DFT results

MACE-MPA-0 (machine-learned potential) run on FeCoAl4O8 (space group F-43m) (remark: not the ground state) finished: cell volume = 555.7 Å³, number of formula units Z = 4, volume per atom = 9.922 Å³
r2SCANh run on Ba2SnTeO6 (space group R-3) finished: volume of the conventional unit cell (hexagonal axes, 30 atoms) = 447.9 Å³
r2SCAN+rVV10 run on PdLi2Br6 (space group P-31m) finished: unit-cell volume = 227.2 Å³, number of formula units Z = 1
HSE06 run on KCsTeSe (space group P3m1) finished: cell volume = 181.2 Å³, number of formula units Z = 1, volume per atom = 45.29 Å³